r2SCAN run on CaSc₂Pd₉ in R3̄m finished: average Bader charge of Ca = 1.45 e, average Bader charge of Sc = 1.68 e, average Bader charge of Pd = -0.53 e
r2SCAN run on RbAsF6 in R-3 finished: average Bader charge of Rb = 0.95 e, average Bader charge of As = 3.27 e, average Bader charge of F = -0.70 e
r2SCAN run on Zr₄Nb₂In₃C₃ in C2/c finished: average Bader charge of Zr = 1.59 e, average Bader charge of Nb = 1.19 e, average Bader charge of In = -0.82 e, average Bader charge of C = -2.10 e
r2SCAN run on La₃Pt₃Zn in Cmcm finished: average Bader charge of La = 1.46 e, average Bader charge of Pt = -1.49 e, average Bader charge of Zn = 0.08 e
r2SCAN run on Y₄PdZn in F4̄3m finished: average Bader charge of Y = 1.13 e, average Bader charge of Pd = -2.47 e, average Bader charge of Zn = -1.66 e
r2SCAN run on AgCu2SbS4 in I-42m finished: average Bader charge of Ag = 0.43 e, average Bader charge of Cu = 0.57 e, average Bader charge of Sb = 1.49 e, average Bader charge of S = -0.76 e
r2SCAN run on NaAlMo2O8 in P-3m1 finished: average Bader charge of Na = 0.91 e, average Bader charge of Al = 2.62 e, average Bader charge of Mo = 2.77 e, average Bader charge of O = -1.13 e
r2SCAN+rVV10 run on Gd₄Po₃S₄ in C2/m finished: average Bader charge of Gd = 1.85 e, average Bader charge of Po = -0.76 e, average Bader charge of S = -1.28 e
r2SCAN run on CoIr in Cm finished: average Bader charge of Co = 0.40 e, average Bader charge of Ir = -0.40 e
r2SCAN run on Y₆Mg₂₃As in Fm3̄m finished: average Bader charge of Y = 1.37 e, average Bader charge of Mg = -0.26 e, average Bader charge of As = -2.18 e
r2SCAN+rVV10 run on Ge₃Te₂Se in P3̄m1 finished: average Bader charge of Ge = 0.51 e, average Bader charge of Te = -0.43 e, average Bader charge of Se = -0.69 e
r2SCAN run on Li₇P₃S₁₁ in P1̄ finished: average Bader charge of Li = 0.90 e, average Bader charge of P = 1.60 e, average Bader charge of S = -1.01 e
r2SCAN run on CaSc5In3 in P63/mcm finished: average Bader charge of Ca = 1.20 e, average Bader charge of Sc = 1.24 e, average Bader charge of In = -2.46 e
r2SCAN+U run on Mn2VF8 in I-42m finished: average Bader charge of Mn = 1.74 e, average Bader charge of V = 2.39 e, average Bader charge of F = -0.73 e
r2SCAN run on Ti₃CSe₃ in P2₁/m finished: average Bader charge of Ti = 1.64 e, average Bader charge of C = -2.07 e, average Bader charge of Se = -0.95 e
r2SCAN run on Sr₂CaZn in P4/mmm finished: average Bader charge of Sr = 1.08 e, average Bader charge of Ca = -0.47 e, average Bader charge of Zn = -1.70 e